Within SevenNet-l3i5 (machine-learned potential), Nb2CN (P-6m2) is found to have a conventional cell volume of 90.62 Å³, a number of formula units Z of 2 and a volume per atom of 11.33 Å³. Within LDA, L10 NiFe is found to have a cell volume (2 atoms) of 20.65 Å³. MoOBr4 (P1) was studied in SevenNet-0+D3(BJ) (machine-learned potential) (remark: doubtful), where its cell volume V (6 atoms) equals 146.5 Å³. alpha-SnO (P4/nmm) was studied in rVV10, where its unit cell volume equals 74.88 Å³ and its number of formula units Z equals 2. Within PBE+U, NaAgCrO3 (Fddd) is found to have a volume of the unit cell of 1109 Å³ and a number of formula units Z of 16. Within r2SCAN+rVV10, cubic antiperovskite Sr3SiO is found to have a unit cell volume (Z = 1) of 126.2 Å³ and a volume per atom of 25.24 Å³. Within r2SCAN+rVV10, LaSbSe (I4/mmm) is found to have a conventional cell volume (Z = 4) of 335.2 Å³ and a volume per atom of 27.93 Å³. ScAlN2 (P3m1) was studied in PBE, where its cell volume V equals 50.32 Å³ and its number of formula units Z equals 1. Within PBEsol+D3(BJ)-ATM, Sn4Se3S5 (Cm) is found to have a volume of the conventional unit cell (24 atoms) of 536.6 Å³ and a volume per atom of 22.36 Å³. Within r2SCAN, ZnMoN2 (P6_3/mmc) is found to have a volume of the unit cell (Z = 2) of 78.96 Å³ and a volume per atom of 9.870 Å³. Within HSE06, Ca2MgNBi (P4/mmm) is found to have a cell volume (Z = 1) of 106.4 Å³ and a volume per atom of 21.28 Å³. Hf2NbIn (Cmcm) was studied in r2SCAN+rVV10, where its cell volume equals 326.2 Å³ and its number of atoms in the cell equals 16.